First-principles data

ScLaSb2 [R-3m, no. 166]
functional: r2SCAN+rVV10
energy above hull: 30 meV/atom
cohesive energy: 4.80 eV/atom
states at Fermi level: 0.13 per eV per atom
unenhanced Sommerfeld coefficient: 1.24 mJ/(mol K²)
density: 5.96 g/cm³
formation energy with spin-orbit coupling: -1.299 eV/atom

Ga2ZnSe4 [P-42m, no. 111]
functional: r2SCAN
isochoric heat capacity (50 K): 56.7 J/(mol K)
isochoric heat capacity (100 K): 113.4 J/(mol K)
isochoric heat capacity (200 K): 154.0 J/(mol K)
isochoric heat capacity (298 K): 164.5 J/(mol K)
isochoric heat capacity (600 K): 172.2 J/(mol K)
isochoric heat capacity (1000 K): 173.6 J/(mol K)
lab value: Ga2ZnSe4 (phase not stated): heat capacity 166.6 J/(mol K) (300 K, smoothed values)

Al5Ni2Ca [Immm, no. 71]
functional: r2SCAN
energy above hull: 24 meV/atom
cohesive energy: 4.18 eV/atom
states at Fermi level: 0.33 per eV per atom
unenhanced Sommerfeld coefficient: 6.24 mJ/(mol K²)
density: 3.65 g/cm³

TaW [Fd-3m]
functional: r2SCAN
energy above hull: 39 meV/atom
cohesive energy: 8.03 eV/atom
states at Fermi level: 0.73 per eV per atom
unenhanced Sommerfeld coefficient: 3.44 mJ/(mol K²)
density: 18.07 g/cm³
formation energy with spin-orbit coupling: -0.065 eV/atom

Nb3ICl7 [P3m1, no. 156]
functional: r2SCAN+rVV10
isochoric heat capacity (50 K): 58 J/(mol K)
isochoric heat capacity (100 K): 147 J/(mol K)
isochoric heat capacity (200 K): 227 J/(mol K)
isochoric heat capacity (298 K): 251 J/(mol K)
isochoric heat capacity (600 K): 268 J/(mol K)
isochoric heat capacity (1000 K): 272 J/(mol K)

Fr2RaZn3F12 [R-3m]
functional: r2SCAN
energy above hull: 0.0 meV/atom
states at Fermi level: 0.23 per eV per atom
unenhanced Sommerfeld coefficient: 9.7 mJ/(mol K²)
density: 5.96 g/cm³
formation energy with spin-orbit coupling: -2.686 eV/atom

TiZr3B8 [P6/mmm, no. 191]
functional: r2SCAN, harmonic, at constant volume
harmonic heat capacity at 298 K by r2SCAN: 187 J/(mol K)

Ba3Au4As4 [C2/m]
functional: r2SCAN+rVV10
energy above hull: 57 meV/atom
cohesive energy: 3.94 eV/atom
states at Fermi level: 0.15 per eV per atom
unenhanced Sommerfeld coefficient: 4.0 mJ/(mol K²)
density: 8.94 g/cm³
formation energy with spin-orbit coupling: -0.835 eV/atom

Pt4Pd2Mg2P [I4/mmm, no. 139]
functional: r2SCAN
energy above hull: 44 meV/atom
cohesive energy: 4.84 eV/atom
states at Fermi level: 0.42 per eV per atom
unenhanced Sommerfeld coefficient: 8.82 mJ/(mol K²)
density: 12.3 g/cm³
formation energy with spin-orbit coupling: -0.616 eV/atom

ZnAg4Mg3 [I4/mmm, no. 139]
functional: r2SCAN
energy above hull: 6 meV/atom
cohesive energy: 2.43 eV/atom
states at Fermi level: 0.28 per eV per atom
unenhanced Sommerfeld coefficient: 5.28 mJ/(mol K²)
density: 6.84 g/cm³

Zr4Hf2C3Sb3 [C2/c, no. 15]
functional: r2SCAN
energy above hull: 58 meV/atom
cohesive energy: 6.38 eV/atom
states at Fermi level: 0.46 per eV per atom
unenhanced Sommerfeld coefficient: 13.0 mJ/(mol K²)
density: 8.73 g/cm³
formation energy with spin-orbit coupling: -0.881 eV/atom

Pd2Al with Bi on 2 of 8 Al sites
functional: r2SCAN
volume change on forming from the elements: -9.08 %
heat of formation: -0.6632 eV/atom
energy above competing phases: 0.0341 eV/atom

Rh2Ta [Pnma, no. 62]
functional: r2SCAN
vibrational entropy (50 K): 10.2 J/(mol K)
vibrational entropy (100 K): 36.9 J/(mol K)
vibrational entropy (200 K): 79.5 J/(mol K)
vibrational entropy (298 K): 107.4 J/(mol K)
vibrational entropy (600 K): 158.4 J/(mol K)
vibrational entropy (1000 K): 196.5 J/(mol K)

Au8AgCu2 [Cmmm, no. 65]
functional: r2SCAN
energy above hull: 65 meV/atom
cohesive energy: 3.44 eV/atom
states at Fermi level: 0.24 per eV per atom
unenhanced Sommerfeld coefficient: 6.2 mJ/(mol K²)
density: 15.99 g/cm³
formation energy with spin-orbit coupling: 0.020 eV/atom

TaYB4 [P6/mmm, no. 191]
functional: r2SCAN, harmonic
ratio of the lowest phonon gap's upper edge to its lower (1 if there is no gap) by r2SCAN: 1.38
zero-point energy by r2SCAN: 87.4 meV per atom
vibrational entropy at 298 K by r2SCAN: 82.2 J/(mol K)

Ni3NbP3 [Amm2, no. 38]
functional: PET-MAD, harmonic, at constant volume, on a structure that the potential relaxed and DFT didn't
harmonic heat capacity at 298 K by a learned potential: 154.7 J/(mol K)